According to r2SCAN, Au2 Si2 Th1 (I4/mmm) has a shear modulus of 53 GPa and a Young's modulus of 140 GPa.

According to r2SCAN, ordered LaSn2.5Ge0.5 (I4mm) has a shear modulus of 26.1 GPa, a Young's modulus of 67.1 GPa, a Poisson ratio of 0.28, a density of 7.23 g/cm³, a hydrostatic bulk modulus of 51.5 GPa and a universal anisotropy index of 0.45.

At the r2SCAN+rVV10 level, As1 Bi2 La4 Te1 (P2/m) shows a shear modulus of 33.9 GPa, a Young's modulus of 85.5 GPa, a Poisson ratio of 0.26, a density of 7.21 g/cm³, a hydrostatic bulk modulus of 59.7 GPa and a universal anisotropy index of 1.7.

At the r2SCAN+U level, Li3Ni2RuO6 (C2) shows a shear modulus of 83 GPa and a Young's modulus of 207 GPa.

According to r2SCAN, Rh2PtSb (P4/mmm) has a shear modulus of 89.8 GPa, a Young's modulus of 238 GPa, a Poisson ratio of 0.32, a density of 14 g/cm³, a hydrostatic bulk modulus of 224 GPa and a universal anisotropy index of 0.08.

According to r2SCAN, Fe3 Ru1 Sc2 (P6_3/mmc) has a shear modulus of 63 GPa.

According to r2SCAN, S4 Sb1 Sc6 (Cmcm) has a shear modulus of 44 GPa.

At the r2SCAN level, Ge2 Ti8 V1 (C2/m) shows a shear modulus of 47.6 GPa, a Young's modulus of 125 GPa, a Poisson ratio of 0.32, a density of 5.24 g/cm³, a hydrostatic bulk modulus of 113 GPa and a universal anisotropy index of 1.5.

At the r2SCAN level, Co1 Rh1 V2 (P4/mmm) shows a shear modulus of 81.1 GPa, a Young's modulus of 217 GPa, a Poisson ratio of 0.34, a density of 8.70 g/cm³, a hydrostatic bulk modulus of 220 GPa and a universal anisotropy index of 0.99.

At the r2SCAN level, NiAs-type scandium monotelluride (P6_3/mmc) shows a shear modulus of 37 GPa and a Young's modulus of 95 GPa.

At the r2SCAN level, Ba2 Ga1 In1 O5 (Imma) shows a shear modulus of 53.8 GPa, a Young's modulus of 139 GPa, a Poisson ratio of 0.29, a density of 6.33 g/cm³, a hydrostatic bulk modulus of 110 GPa and a universal anisotropy index of 0.15.

According to r2SCAN, Ca2 Mg1 Se4 Y1 (P2/m) has a shear modulus of 38.6 GPa, a Young's modulus of 95.9 GPa, a Poisson ratio of 0.24, a density of 4.39 g/cm³, a hydrostatic bulk modulus of 61.9 GPa and a universal anisotropy index of 0.48.